Co₃Pt₅(110) surface [Cmmm, no. 65], terminated by 2 Pt over CoPt; r2SCAN; E_vac − EF 4.96 eV
MgSnP [P4/nmm], (100) surface, 13.1 Å film; LDA; E_vac − EF 4.30 eV
Ca₉In₃O₂(11-20) surface [P-3m1, no. 164]; r2SCAN; E_vac − EF 2.48 eV
Ti₂AuBe₂(100) surface [P4/mbm, no. 127]; r2SCAN; E_vac − EF 3.71 eV
SrMgGe(100) surface [Pnma, no. 62], 3.9 Å slab; r2SCAN (remark: doubtful); E_vac − EF 3.01 eV
Hf2Co [I4/mcm], (101) surface; r2SCAN; E_vac − EF 3.86 eV
SrRuSi2 [Cmcm], (061) surface; r2SCAN; E_vac − EF 3.66 eV
CaCu4Al8 [I4/mmm], (110) surface, ending in 2 Al over 2 Al and 2 Cu; r2SCAN; E_vac − EF 4.37 eV
EuAl2Ge2 [P-3m1], (0001) surface, ending in half a plane of Eu over Ge; r2SCAN; E_vac − EF 2.09 eV
Ti₇VN₈(100) surface [Fm-3m, no. 225], terminated by Ti₄N₄ over Ti₃VN₄; r2SCAN; E_vac − EF 2.80 eV
Nb₂MoB₂(100) surface [P4/mbm, no. 127]; r2SCAN; E_vac − EF 4.00 eV
Ca2Ir3Al9 [Cmcm], (001) surface, ending in Ca2Al3 over 2 Al; r2SCAN; E_vac − EF 3.39 eV
MnNi₂Al₃(001) surface [P4/mmm, no. 123], terminated by Al over Mn; r2SCAN; E_vac − EF 4.21 eV
CuP₂(001) surface [P2₁/c, no. 14], 3.4 Å slab; r2SCAN; E_vac − EF 5.38 eV
Hf2ZnC [P63/mmc], (10-10) surface, 11.2 Å film; LDA; E_vac − EF 3.54 eV
AuAg₆Zn₂(001) surface [C2/m, no. 12], 9.5 Å slab; PBEsol; E_vac − EF 4.43 eV
Hg₂Sn(0001) surface [P-3m1, no. 164]; r²SCAN+rVV10; E_vac − EF 4.20 eV
Ca₂CoRhSn₄(100) surface [Amm2, no. 38], terminated by Sn over CaCo; r2SCAN; E_vac − EF 4.22 eV
SnSbTe3 [P21/m], (001) surface; r²SCAN+rVV10; E_vac − EF 4.98 eV
CuMnO₃F(011) surface [Imma, no. 74], terminated by 2 O over Mn; r2SCAN; E_vac − EF 7.28 eV
YMgZn(0001) surface [P-62m, no. 189], terminated by Mg₃Zn₂ over Y₃Zn; r2SCAN; E_vac − EF 3.64 eV
HfNb3C4 [P-3m1], (01-12) surface; r2SCAN; E_vac − EF 4.69 eV
Sc3RhC4 [Immm], (100) surface, ending in Sc3RhC4 over Sc3RhC4; r2SCAN; E_vac − EF 3.79 eV
V2MoFe [Fm-3m], (110) surface, 8.3 Å film; HSE06; E_vac − EF 4.83 eV